Computed values

Compound, Space group, Theory, Remark, Result
trigonal Rh11 Ti1, P-3m1, r2SCAN, -, unit cell volume 165.6 Å³; number of formula units Z 1
tetragonal Ag1 Au1 Sc1, I4mm, HISS, -, unit cell volume 111.0 Å³; number of atoms in the cell 6
trigonal Ge1 Sr1 Tl1, P3m1, r2SCAN, -, unit cell volume (3 atoms) 87.54 Å³
rhombohedral Co9 Nb1 Ta1 W1, R3m, PET-OMat-S (machine-learned potential), -, "unit-cell volume (hexagonal axes, 36 atoms) 427.1 Å³; volume per atom 11.87 Å³"
cubic Ba1 H3 Pd1, Pm-3m, BEEF-vdW, -, volume of the unit cell 65.15 Å³; number of atoms in the cell 5
hexagonal Ge1 Ni1 Th1, P63mc, PBE, -, unit cell volume (6 atoms) 121.1 Å³; volume per atom 20.18 Å³
Sc6Ge2PSe3, C2/m, r2SCAN, -, conventional cell volume (24 atoms) 490.8 Å³; volume per atom 20.45 Å³
Pd3InC, Pm-3m, r2SCAN, -, unit-cell volume (Z = 1) 72.68 Å³; volume per atom 14.54 Å³
triclinic C15H18N2O2S, P-1, r2SCAN+rVV10, -, unit cell volume (Z = 2) 666.5 Å³
orthorhombic Bi2 Mg1, Cmcm, r2SCAN+rVV10, -, unit cell volume 335.3 Å³; number of atoms in the cell 12; volume per atom 27.94 Å³
hexagonal Ge1 Pd1 Ti1, P-6m2, SevenNet-0 (machine-learned potential), -, volume of the unit cell (Z = 1) 45.91 Å³
monoclinic CH3O3PSn, P21/c, r2SCAN+rVV10, -, cell volume 442.4 Å³; number of atoms in the cell 36
tetragonal Ce2 Mo1 O6, I-42m, PBEsol, -, unit-cell volume 272.4 Å³; number of formula units Z 2; volume per atom 15.14 Å³
orthorhombic Br1 Ca1 Mn1 Sb1, Pmm2, PBEsol, not the ground state, unit cell volume (Z = 1) 109.7 Å³; volume per atom 27.42 Å³
tetragonal Hg3 Te4 Zn1, I-42m, LDA, -, cell volume V 513.9 Å³; number of formula units Z 2
triclinic F5 O2 Ru2, P-1, r2SCAN, -, volume of the conventional unit cell 496.8 Å³; number of formula units Z 4
TaBGe2, P3m1, r2SCAN, -, unit cell volume (4 atoms) 68.49 Å³
triclinic C10H14O4Pt, P-1, PET-OMat-S+D3(BJ) (machine-learned potential), -, volume of the conventional unit cell (Z = 1) 269.1 Å³
tetragonal Bi4 F2 O1 Sr8, I4/mmm, r2SCAN+rVV10, -, unit cell volume (Z = 2) 887.7 Å³; volume per atom 29.59 Å³
TaMoIr6, P-6m2, r2SCAN, -, cell volume 117.4 Å³; number of formula units Z 1
tetragonal B1 Rh4 Sc2 Zn2, I4/mmm, BEEF-vdW, -, unit-cell volume 264.6 Å³; number of formula units Z 2; volume per atom 14.70 Å³
NaRhSe2, R3m, PET-MAD-S 1.6+D3(BJ) (machine-learned potential), -, "unit-cell volume (hexagonal axes, Z = 3) 262.0 Å³"
rhombohedral ordered In0.2Ga0.4Al0.4Sb, R3m, PET-OMat-S (machine-learned potential), -, cell volume (hexagonal axes) 941.1 Å³; number of atoms in the cell 30; volume per atom 31.37 Å³
orthorhombic Au1 Bi1 K1 Rb1, Ama2, r2SCAN, -, volume of the conventional unit cell 604.0 Å³; number of formula units Z 4